Computed values

Formula; Space group; Method; Result
V3Fe4Zn; R-3m; DFT (r2SCAN); "nearest neighbours (V–Fe) 2.46 Å; nearest neighbours (Fe–Zn) 2.57 Å"
Na2MnP5O15; P21/m; r²SCAN+U; "nearest neighbours (P–O) 1.47 Å; nearest neighbours (Mn–O) 1.92 Å; nearest neighbours (Na–O) 2.37 Å"
Cs₂RbNiBr₆; #164; r²SCAN+U+rVV10; "nearest neighbours (Ni–Br) 2.54 Å; nearest neighbours (Rb–Br) 3.35 Å; nearest neighbours (Cs–Br) 3.61 Å"
Ag₂PuCl₆; #14; r²SCAN+rVV10; "nearest neighbours (Pu–Cl) 2.62 Å; nearest neighbours (Ag–Cl) 2.68 Å"